First-principles data

Task: estimate the r²SCAN+SOC result for p-type transport in lead uranate (space group Pbcm).
Answer: S (300 K, doping 1e+18 cm⁻³) 496 uV/K, S (300 K, doping 1e+19 cm⁻³) 301 uV/K, S (300 K, doping 1e+20 cm⁻³) 125 uV/K and S (300 K, doping 1e+21 cm⁻³) 28 uV/K

Task: estimate the r²SCAN with HSE06 band edges result for a N-on-O substitution in SrY2Si3O10 (space group P-1) (site multiplicity 2, Wyckoff letter i, coordinates 0.24, 0.89, 0.49).
Answer: N_unpaired (q = +2) 1, N_unpaired (q = +1) 0.00, N_unpaired (q = 0) 1 and N_unpaired (q = -1) 0.00

Q: What does r²SCAN+rVV10 give for C34H38N4O2 (space group P-1)?
A: The nearest-neighbour C–H distance is 1.08 Å, the nearest-neighbour C–N distance is 1.16 Å, the nearest-neighbour C–O distance is 1.36 Å and the closest C–C contact distance is 1.37 Å.

Q: What does HSE06+SOC give for BaMg2Ge2 (space group I4/mmm)?
A: The ratio of a-axis electrical conductivity to relaxation time at 300 K without doping is 74 ×10¹⁸ per Ω m s, the ratio of a-axis electrical conductivity to relaxation time at 600 K without doping is 78 ×10¹⁸ per Ω m s, the ratio of a-axis electrical conductivity to relaxation time at 900 K without doping is 84 ×10¹⁸ per Ω m s, the σ_c/τ (undoped, 300 K) is 70 ×10¹⁸ per Ω m s, the σ_c/τ (undoped, 600 K) is 75 ×10¹⁸ per Ω m s and the σ_c/τ (undoped, 900 K) is 87 ×10¹⁸ per Ω m s.

Q: What does vdW-DF-cx give for Hf2TiN3 (space group I4/mmm)?
A: The N(E) within ~0.2 eV of E_F is 0.330 states/eV per atom.

Task: estimate the r2SCAN meta-GGA result for Ti3Mn4GaH (space group P4/mmm).
Answer: ρ_calc 6.04 g/cc, E_coh per atom 3.81 eV atom⁻¹ and density of states at the Fermi energy 0.50 per eV per atom

Q: What does DFT (PBEsol) give for Be3HgTe4 (space group P-43m) (+3% biaxial strain in the (110) plane, other dimensions held)?
A: The theoretical E_g^dir is 0.877 eV.

Task: estimate the r2SCAN meta-GGA result for Na6HgCl8 (space group Fm-3m).
Answer: average Na Bader charge 0.88 e, average Hg Bader charge 0.93 e and average Cl Bader charge -0.78 e

Task: estimate the r2SCAN meta-GGA result for the 99Ru Mössbauer parameters of YRu2Zn2C (space group P4/mmm).
Answer: isomer shift (IS) at the Ru site relative to Ru metal -0.31 mm/s, quadrupole coupling eQV_zz at the Ru site 0.73 mm/s, electric field gradient V_zz at Ru 9.46 ×10²¹ V/m² and electric field gradient asymmetry η at the ruthenium nucleus 0.43

Q: What does WC give for K2CdCl2Br2 (space group I4/mmm) (in the unit cell of Rb2CdCl2Br2)?
A: The minimum optical phonon frequency ω_min at the Γ point (imaginary modes negative) is 24.35 cm^-1.

Q: What does r2SCAN meta-GGA give for WSi35C36 (space group P3m1)?
A: The ρ_calc is 3.53 g/cc, the energy relative to the most stable decomposition products is 63 meV atom⁻¹ and the E_coh per atom is 6.42 eV atom⁻¹.

Task: estimate the HSE06+SOC result for 1T-zirconium disulphide (space group P-3m1).
Answer: thermopower S (undoped, a direction, 900 K) -582 uV/K and c-axis Seebeck coefficient α_c (undoped, T = 900 K) 880 uV/K

Q: What does r2SCAN meta-GGA give for BiInWO6 (space group P-31c)?
A: The electric field gradient V_zz at Bi is -2.51 ×10²¹ V/m², the electric field gradient asymmetry η at the bismuth nucleus is 0.00, the Bi quadrupolar coupling constant C_Q (absolute value) is 25.6 MHz, the Bi NQR frequency ν_NQR (highest line) is 4.27 MHz, the electric field gradient V_zz at In is 5.10 ×10²¹ V/m² and the electric field gradient asymmetry η at the indium nucleus is 0.00.

Q: What does r²SCAN+rVV10 give for Cs2BeVS4 (space group Fddd)?
A: The cell volume per atom is 28 A^3/atom.

Q: What does r²SCAN with HSE06 band edges give for interstitial Ba in BaZrF6 (space group Cmme) (remark: further charges may be stable)?
A: The E(+1/+2) - E_VBM is 7.29 eV and the E_CBM - E(+1/+2) is 1.43 eV.

Q: What does r2SCAN meta-GGA give for strontium metaborate (space group Pbcn) (remark: without LO-TO splitting)?
A: The ω_max(Γ) is 1587 cm^-1.

Q: What does r²SCAN+rVV10 give for a film of CaF2(111) on ZnV2O6(001)?
A: The work of separation is 0.724 J/m², the minimum atom–atom distance between film and substrate is 2.05 Å and the dipole potential step across the interface is -0.733 eV.

Task: estimate the r²SCAN+rVV10 result for BiAlI4Br2 (space group P-1).
Answer: total magnetic moment per atom 0.0 μB per atom

Q: What does r2SCAN meta-GGA give for CaMgGe2O6 (space group C2/c)?
A: The high-frequency dielectric constant is 3.17, the lattice contribution to the static dielectric constant is 5.98, the RI is 1.78, the birefringence Δn is 0.044, the sub-bandgap reflectance is 0.079 and the optical polarizability is 12.3 Å³ per formula unit.

Q: What does r²SCAN+SOC give for p-type transport in ThOs4As12 (space group Im-3) (remark: The undoped crystal's own electrons and holes change the coefficient by 10 μV/K or more up to 10¹⁸ per cm³ at 600 K and up to 10¹⁹ at 900 K, and the second set's often at heavier doping and lower temperature too. Those values hang on the gap, and on giving electrons and holes the same relaxation time. r2SCAN usually makes a gap too narrow. HSE06 gives these bands a gap of 0.65 eV)?
A: The maximum PF/τ at 300 K with a Seebeck coefficient of at least 100 μV/K in magnitude is 2.8 ×10¹⁰ W/(m K² s).

Task: estimate the HSEsol result for Cr3Te2Se2 (space group C2/m) (ferromagnetic).
Answer: total magnetic moment per atom 1.4 μB per atom

Task: estimate the PBEsol+DMFT result for Os3Pd4 (space group C2/m) (in the unit cell of Fe3Pd4).
Answer: theoretical E_g 0.0 eV

Task: estimate the r²SCAN+rVV10 with HSE06 band edges result for monolayer AlOCl stacked on monolayer GaS (remark: this method failed a lab check: barrier for holes).
Answer: valence-band edge of GaS above that of AlOCl 2.10 eV

Task: estimate the r2SCAN meta-GGA result for ZrTaGa2 (space group Pnma).
Answer: mean Zr Bader volume 15.3 Å^3, mean Ta Bader volume 19.1 Å^3 and mean Ga Bader volume 18.3 Å^3